First-principles data

Within r²SCAN, Ca4SnS5 in I4/mmm is found to have a percent expansion of the a axis for 1% volume expansion of 0.33 and a percent expansion of the c axis for 1% volume expansion of 0.34.
Mg4V2O9 in P-3c1 was studied in r²SCAN, where its percent expansion of the a axis for 1% volume expansion equals 0.31 and its percent expansion of the c axis for 1% volume expansion equals 0.37.
Within r2SCAN+U, YMoO3 in Pnma is found to have a percent expansion of the a axis for 1% volume expansion of 0.13, a percentage b-axis strain at 1% volumetric strain of 0.50 and a percent expansion of the c axis for 1% volume expansion of 0.37.
HfS3 (hafnium trisulphide) in P21/m was studied in r2SCAN+rVV10, where its percent expansion of the a axis for 1% volume expansion equals 0.24, its percentage b-axis strain at 1% volumetric strain equals 0.13 and its percent expansion of the c axis for 1% volume expansion equals 0.63.